{"formula": "Zn3BeS4", "sg": "R3m", "xc": "r2SCAN", "energy above hull [meV/atom]": 37, "cohesive energy [eV/atom]": 3.51, "density [g/cm³]": 3.78}
{"formula": "trigonal LiSnVCl6", "sg": "P-31c", "xc": "r2SCAN+U", "energy above hull [meV/atom]": 44, "density [g/cm³]": 3.00, "formation energy with spin-orbit coupling [eV/atom]": -1.464}
{"formula": "C16H6Cl2N4", "sg": "P21/c", "xc": "r2SCAN+rVV10", "energy above hull [meV/atom]": 372, "cohesive energy [eV/atom]": 5.55, "density [g/cm³]": 1.75}
{"formula": "orthorhombic SrLuCuS3", "sg": "Cmcm", "xc": "r2SCAN", "energy above hull [meV/atom]": 0.0, "cohesive energy [eV/atom]": 5.07, "density [g/cm³]": 5.55}
{"formula": "monoclinic Pu2Br3F2", "sg": "C2/m", "xc": "r2SCAN+rVV10", "energy above hull [meV/atom]": 32, "cohesive energy [eV/atom]": 4.70, "density [g/cm³]": 7.15, "formation energy with spin-orbit coupling [eV/atom]": -2.687}
{"formula": "trigonal Rb2Sc2In2O7", "sg": "P-31m", "xc": "r2SCAN", "energy above hull [meV/atom]": 30, "cohesive energy [eV/atom]": 5.16, "density [g/cm³]": 5.09}
{"formula": "orthorhombic AgCuVO4", "sg": "Pnma", "xc": "r2SCAN", "energy above hull [meV/atom]": 11, "cohesive energy [eV/atom]": 4.79, "density [g/cm³]": 5.70}
{"formula": "rhombohedral Na4Pa3TaN8", "sg": "R-3m", "xc": "r2SCAN", "energy above hull [meV/atom]": 44, "cohesive energy [eV/atom]": 5.67, "density [g/cm³]": 7.67, "formation energy with spin-orbit coupling [eV/atom]": -1.329}
{"formula": "trigonal PtIrI6Br", "sg": "P312", "xc": "r2SCAN+rVV10", "energy above hull [meV/atom]": 70, "cohesive energy [eV/atom]": 2.80, "density [g/cm³]": 6.26, "formation energy with spin-orbit coupling [eV/atom]": -0.114}
{"formula": "orthorhombic Tl2MnF5·H2O", "sg": "Cmcm", "xc": "r2SCAN+U+rVV10", "energy above hull [meV/atom]": 0.0, "density [g/cm³]": 6.33, "formation energy with spin-orbit coupling [eV/atom]": -2.021}
{"formula": "Ce3(BO3)S3", "sg": "P-1", "xc": "r2SCAN", "energy above hull [meV/atom]": 0.0, "cohesive energy [eV/atom]": 6.41, "density [g/cm³]": 5.14}
{"formula": "rhombohedral AgAsO3", "sg": "R-3", "xc": "r2SCAN", "energy above hull [meV/atom]": 0.0, "cohesive energy [eV/atom]": 3.84, "density [g/cm³]": 6.43}
{"formula": "tetragonal BaMn2P2", "sg": "I4/mmm", "xc": "r2SCAN", "energy above hull [meV/atom]": 0.0, "cohesive energy [eV/atom]": 4.10, "density [g/cm³]": 4.82}
{"formula": "monoclinic Pb2Cd3(SeO3)4I2", "sg": "P2/c", "xc": "r2SCAN", "energy above hull [meV/atom]": 0.0, "cohesive energy [eV/atom]": 3.50, "density [g/cm³]": 5.61, "formation energy with spin-orbit coupling [eV/atom]": -1.050}
{"formula": "arsenopyrite-type FeAsTe", "xc": "r2SCAN", "energy above hull [meV/atom]": 0.0, "cohesive energy [eV/atom]": 3.38, "density [g/cm³]": 7.98, "formation energy with spin-orbit coupling [eV/atom]": -0.111, "lab value": "density 7.98 g/cm³ (arsenopyrite type, 298 K, X-ray density)"}
{"formula": "monoclinic Sr2TiMoO6", "sg": "C2/m", "xc": "r2SCAN+U", "energy above hull [meV/atom]": 7, "density [g/cm³]": 5.55}
{"formula": "rhombohedral LiGaGeO4", "sg": "R-3", "xc": "r2SCAN", "energy above hull [meV/atom]": 32, "cohesive energy [eV/atom]": 4.85, "density [g/cm³]": 4.07}
{"formula": "monoclinic MnIn2SnBr6", "sg": "P21/c", "xc": "r2SCAN+U+rVV10", "energy above hull [meV/atom]": 42, "density [g/cm³]": 4.73, "formation energy with spin-orbit coupling [eV/atom]": -0.879}
{"formula": "C12H16F6N2O4V2", "sg": "P-1", "xc": "r2SCAN+rVV10", "energy above hull [meV/atom]": 151, "cohesive energy [eV/atom]": 4.87, "density [g/cm³]": 2.02}
{"formula": "cubic Ga27As26N", "sg": "F-43m", "xc": "r2SCAN", "energy above hull [meV/atom]": 34, "cohesive energy [eV/atom]": 3.32, "density [g/cm³]": 5.32}
{"formula": "trigonal Ti2SnO6", "sg": "P-31m", "xc": "r2SCAN", "energy above hull [meV/atom]": 45, "cohesive energy [eV/atom]": 6.09, "density [g/cm³]": 5.33, "formation energy with spin-orbit coupling [eV/atom]": -2.793}
{"formula": "triclinic Na2InVCl6", "sg": "P1", "xc": "r2SCAN+U+rVV10", "energy above hull [meV/atom]": 110, "density [g/cm³]": 2.79}
{"formula": "KTlGeTe2S", "sg": "C2/m", "xc": "r2SCAN+rVV10", "energy above hull [meV/atom]": 24, "cohesive energy [eV/atom]": 3.17, "density [g/cm³]": 5.08, "formation energy with spin-orbit coupling [eV/atom]": -0.575}
{"formula": "tetragonal Sr2PtO4", "sg": "I41/acd", "xc": "r2SCAN", "energy above hull [meV/atom]": 12, "cohesive energy [eV/atom]": 5.06, "density [g/cm³]": 7.34, "formation energy with spin-orbit coupling [eV/atom]": -2.125}
{"formula": "monoclinic ZrAs8O18", "sg": "C2/c", "xc": "r2SCAN", "energy above hull [meV/atom]": 0.0, "cohesive energy [eV/atom]": 4.50, "density [g/cm³]": 4.36}
{"formula": "monoclinic C5H6CoO4", "sg": "P2/c", "xc": "r2SCAN+rVV10", "energy above hull [meV/atom]": 121, "cohesive energy [eV/atom]": 4.94, "density [g/cm³]": 2.15}
{"formula": "CaTa4O11", "sg": "P6322", "xc": "r2SCAN", "energy above hull [meV/atom]": 0.0, "cohesive energy [eV/atom]": 7.29, "density [g/cm³]": 7.58, "formation energy with spin-orbit coupling [eV/atom]": -3.212, "lab value": "density 7.58 g/cm³ (directly measured density)"}
{"formula": "NaTl2InF6", "sg": "Fm-3m", "xc": "r2SCAN", "energy above hull [meV/atom]": 0.0, "cohesive energy [eV/atom]": 3.84, "density [g/cm³]": 6.78, "formation energy with spin-orbit coupling [eV/atom]": -2.508}
{"formula": "tetragonal Li8N2Po", "sg": "I41md", "xc": "r2SCAN", "energy above hull [meV/atom]": 0.0, "cohesive energy [eV/atom]": 2.84, "density [g/cm³]": 3.60, "formation energy with spin-orbit coupling [eV/atom]": -0.601}
{"formula": "orthorhombic ZrSnSe3", "sg": "Pnma", "xc": "r2SCAN+rVV10", "energy above hull [meV/atom]": 0.0, "cohesive energy [eV/atom]": 4.65, "density [g/cm³]": 5.47, "formation energy with spin-orbit coupling [eV/atom]": -1.131}
{"formula": "NASICON-type KSn2(PO4)3", "xc": "r2SCAN", "energy above hull [meV/atom]": 0.0, "cohesive energy [eV/atom]": 5.16, "density [g/cm³]": 3.90, "formation energy with spin-orbit coupling [eV/atom]": -2.290, "lab value": "density 3.9443 g/cm³ (NASICON type, single crystal, 298 K, X-ray density, single-crystal X-ray diffraction)"}
{"formula": "monoclinic K2ThGe2O6", "sg": "C2/m", "xc": "r2SCAN", "energy above hull [meV/atom]": 32, "cohesive energy [eV/atom]": 5.38, "density [g/cm³]": 4.88, "formation energy with spin-orbit coupling [eV/atom]": -2.433}